{"compound": "tetragonal CuFeGe2Y", "space_group": "I-4m2", "method": "r²SCAN", "total magnetization [μB per formula unit]": 0.00}